Q: What does r²SCAN give for AsN₂U₂ (P-3m1)?
A: The unit-cell volume (Z = 1) is 86.90 Å³.

Q: What does AM05 give for LiPtScSn (F-43m)?
A: The unit-cell volume is 266.8 Å³ and the number of atoms in the cell is 16.

Q: What does r²SCAN give for rock-salt HgS (Fm-3m)?
A: The unit-cell volume (8 atoms) is 169.3 Å³.

Q: What does r²SCAN give for AlHf₂ (I4/mcm)?
A: The unit-cell volume (Z = 4) is 242.8 Å³.

Q: What does GGA-PBEsol give for CdS₄SeZn₄ (R3m)?
A: The unit-cell volume (hexagonal axes) is 623.6 Å³, the number of atoms in the cell is 30 and the volume per atom is 20.79 Å³.

Task: estimate the r²SCAN result for B19 VPt (Pmma).
Answer: unit-cell volume 56.06 Å³, number of atoms in the cell 4 and volume per atom 14.02 Å³

Q: What does r²SCAN give for S₈V₄W (P6₃/mmc)?
A: The unit-cell volume is 429.0 Å³, the number of formula units Z is 2 and the volume per atom is 16.50 Å³.

Q: What does HSE give for MoRu₃ (P6₃/mmc)?
A: The unit-cell volume (Z = 2) is 109.5 Å³.

Task: estimate the PET-OMat-S (machine-learned potential) result for MoO₄Ta (P-42₁m) (remark: doubtful: it relaxed to a cell whose proportions differ from the given one's by over 8%).
Answer: unit-cell volume (Z = 2) 149.1 Å³

Task: estimate the LDA+U result for CrF₆Rb (R-3).
Answer: unit-cell volume (hexagonal axes) 318.8 Å³ and number of atoms in the cell 24

Q: What does r2SCAN+rVV10 give for lithium zinc thiophosphate (I-4)?
A: The unit-cell volume (14 atoms) is 275.5 Å³.

Task: estimate the r²SCAN result for HfNSc (P-6m2).
Answer: unit-cell volume (6 atoms) 92.68 Å³